Computed values

r2SCAN gives Sr2NF (space group Fd-3m, cubic) a mean on site force constant (Sr) of 110 N/m, a mean on site force constant (N) of 106 N/m and a mean on site force constant (F) of 32 N/m. r2SCAN predicts that Al(TeO3)F (space group P21/c, monoclinic) has a mean on site force constant (Al) of 317 N/m, a mean on site force constant (Te) of 473 N/m, a mean on site force constant (O) of 254 N/m and a mean on site force constant (F) of 154 N/m. r2SCAN predicts that CuCo4AlSe8 (space group F-43m, cubic) has a mean on site force constant (Cu) of 69 N/m, a mean on site force constant (Co) of 223 N/m, a mean on site force constant (Al) of 161 N/m and a mean on site force constant (Se) of 168 N/m. r²SCAN+U gives Ca2BiMnO6 (space group Cmc21, orthorhombic) a mean on site force constant (Ca) of 122 N/m, a mean on site force constant (Bi) of 247 N/m, a mean on site force constant (Mn) of 673 N/m and a mean on site force constant (O) of 194 N/m. r²SCAN+rVV10 predicts that BaMnSiSe4 (space group P21/m) has a mean on site force constant (Ba) of 50 N/m, a mean on site force constant (Mn) of 70 N/m, a mean on site force constant (Si) of 245 N/m and a mean on site force constant (Se) of 112 N/m. r2SCAN predicts that MnCrVSe4 (space group Cm, monoclinic) has a mean on site force constant (Mn) of 89 N/m, a mean on site force constant (Cr) of 123 N/m, a mean on site force constant (V) of 113 N/m and a mean on site force constant (Se) of 107 N/m. r2SCAN gives ScPt2Si (space group Cmcm, orthorhombic) a mean on site force constant (Sc) of 119 N/m, a mean on site force constant (Pt) of 155 N/m and a mean on site force constant (Si) of 189 N/m. r²SCAN+rVV10 gives KPdPS4 (space group P42/mnm, tetragonal) a mean on site force constant (K) of 26 N/m, a mean on site force constant (Pd) of 221 N/m, a mean on site force constant (P) of 385 N/m and a mean on site force constant (S) of 162 N/m. r²SCAN+U+rVV10 gives CrBr3 (space group R-3) a mean on site force constant (Cr) of 189 N/m and a mean on site force constant (Br) of 90 N/m. r2SCAN predicts that Sr2PtSnO6 (space group P21/c, monoclinic) has a mean on site force constant (Sr) of 125 N/m, a mean on site force constant (Pt) of 591 N/m, a mean on site force constant (Sn) of 399 N/m and a mean on site force constant (O) of 187 N/m. r²SCAN+U predicts that BiNi2ScO6 (space group R3) has a mean on site force constant (Bi) of 446 N/m, a mean on site force constant (Ni) of 194 N/m, a mean on site force constant (Sc) of 220 N/m and a mean on site force constant (O) of 186 N/m. r²SCAN+rVV10 predicts that BaAl2S4 (space group P4/nbm, tetragonal) has a mean on site force constant (Ba) of 68 N/m, a mean on site force constant (Al) of 218 N/m and a mean on site force constant (S) of 143 N/m. r²SCAN+rVV10 predicts that Ba2HOBr (space group P3m1) has a mean on site force constant (Ba) of 99 N/m, a mean on site force constant (O) of 78 N/m, a mean on site force constant (H) of 42 N/m and a mean on site force constant (Br) of 40 N/m. r²SCAN+U predicts that Li2CrCl4 (space group C2/c, monoclinic) has a mean on site force constant (Li) of 32 N/m, a mean on site force constant (Cr) of 129 N/m and a mean on site force constant (Cl) of 66 N/m. r2SCAN gives Sr2AuF6 (space group Cmce) a mean on site force constant (Sr) of 128 N/m, a mean on site force constant (Au) of 250 N/m and a mean on site force constant (F) of 83 N/m. r²SCAN+U gives LaCr3(BO3)4 (space group R32, rhombohedral) a mean on site force constant (La) of 201 N/m, a mean on site force constant (Cr) of 371 N/m, a mean on site force constant (B) of 606 N/m and a mean on site force constant (O) of 348 N/m. r2SCAN predicts that CaGeSeO6 (space group P312) has a mean on site force constant (Ca) of 116 N/m, a mean on site force constant (Ge) of 471 N/m, a mean on site force constant (Se) of 705 N/m and a mean on site force constant (O) of 271 N/m. r2SCAN gives K2NiF4-type Ba2SnO4 a mean on site force constant (Ba) of 107 N/m, a mean on site force constant (Sn) of 411 N/m and a mean on site force constant (O) of 144 N/m. r2SCAN predicts that BaZnOSe (space group P3m1, trigonal) has a mean on site force constant (Ba) of 100 N/m, a mean on site force constant (Zn) of 114 N/m, a mean on site force constant (O) of 135 N/m and a mean on site force constant (Se) of 89 N/m. r²SCAN+U gives ZnNiAl4O8 (space group R3m, rhombohedral) a mean on site force constant (Zn) of 201 N/m, a mean on site force constant (Ni) of 222 N/m, a mean on site force constant (Al) of 332 N/m and a mean on site force constant (O) of 276 N/m. r2SCAN gives LaSbF8 (space group P21/m, monoclinic) a mean on site force constant (La) of 221 N/m, a mean on site force constant (Sb) of 810 N/m and a mean on site force constant (F) of 142 N/m. r2SCAN gives SnAs2O4 (space group P21/c, monoclinic) a mean on site force constant (Sn) of 137 N/m, a mean on site force constant (As) of 385 N/m and a mean on site force constant (O) of 208 N/m. r2SCAN predicts that Ca2ZnP2 (space group Cmc21, orthorhombic) has a mean on site force constant (Ca) of 86 N/m, a mean on site force constant (Zn) of 87 N/m and a mean on site force constant (P) of 116 N/m. r2SCAN gives Ca4TbO(BO3)3 (space group Cm) a mean on site force constant (Ca) of 142 N/m, a mean on site force constant (Tb) of 228 N/m, a mean on site force constant (B) of 626 N/m and a mean on site force constant (O) of 290 N/m.